Simulation summary

* monoclinic Hf2NiGeSi [No. 12]: PBEsol volume of the conventional unit cell 312.8 Å³, number of formula units Z 4
* orthorhombic strontium zirconium oxide [No. 62]: MACE-MPA-0 (machine-learned potential) unit cell volume 287.3 Å³, number of atoms in the cell 20
* trigonal indium gallium antimonide In2GaSb3 [No. 156]: PBEsol unit cell volume (6 atoms) 195.6 Å³
* In4P2AsSb [R3m]: GFN1-xTB (tight binding) unit cell volume (hexagonal axes, 24 atoms) 687.1 Å³